With PBE0, we obtain for Li on Mg's site next to interstitial H in MgO (Fm-3m) a (2−/0) thermodynamic transition level above the valence band edge of 6.00 eV.

With r2SCAN with HSE06 band edges, we obtain for a sulfur-for-oxygen substitution in wurtzite beryllium oxide (remark: further charges may be stable) a (2−/0) thermodynamic transition level above the valence band edge of 9.10 eV and a (2−/0) thermodynamic transition level below the conduction band edge of 0.47 eV.

With r2SCAN with HSE06 band edges, we obtain for Ba on Rb's site in RbBiCr4O14 (P21/c) (remark: further charges may be stable) a (0/+) thermodynamic transition level above the valence band edge of 2.51 eV and a (0/+) thermodynamic transition level below the conduction band edge of 0.91 eV.

With DD-RSH-CAM, we obtain for a fluorine-for-sulfur substitution in 4H-zinc sulfide (P6<sub>3</sub>mc) (site 2b at 1/3 2/3 0.44) a (−/+) thermodynamic transition level above the valence band edge of 3.16 eV and a (−/+) thermodynamic transition level below the conduction band edge of 0.97 eV.

With r2SCAN, we obtain for Sr on Zr's site next to Ta on Zr's site in monoclinic ZrO2 (P21/c) (remark: the host may rearrange around Sr_Zr–Ta_Zr(+1)) a (−/+) thermodynamic transition level above the valence band edge of 0.32 eV.

With r2SCAN with HSE06 band edges, we obtain for a native germanium interstitial in BeGeN<sub>2</sub> (I-42d) a (−/0) thermodynamic transition level above the valence band edge of 3.67 eV and a (−/0) thermodynamic transition level below the conduction band edge of 0.79 eV.

Calculations on a chromium-for-aluminum substitution in Ag<sub>2</sub>Al<sub>2</sub>Te<sub>3</sub>S (C2) with r2SCAN+rVV10 with HSE06 band edges yield a (0/+) thermodynamic transition level above the valence band edge of 0.41 eV, a (0/+) thermodynamic transition level below the conduction band edge of 1.74 eV, a (−/0) thermodynamic transition level above the valence band edge of 1.20 eV, a (−/0) thermodynamic transition level below the conduction band edge of 0.95 eV, a (2−/−) thermodynamic transition level above the valence band edge of 2.06 eV and a (2−/−) thermodynamic transition level below the conduction band edge of 0.09 eV.

Calculations on a chromium-for-zinc substitution in Sr<sub>2</sub>ZnP<sub>2</sub> (Ibam) with r2SCAN+rVV10 with HSE06 band edges (remark: further charges may be stable) yield a (+/2+) thermodynamic transition level above the valence band edge of 0.37 eV, a (+/2+) thermodynamic transition level below the conduction band edge of 1.03 eV, a (0/+) thermodynamic transition level above the valence band edge of 0.65 eV, a (0/+) thermodynamic transition level below the conduction band edge of 0.75 eV, a (−/0) thermodynamic transition level above the valence band edge of 1.02 eV and a (−/0) thermodynamic transition level below the conduction band edge of 0.38 eV.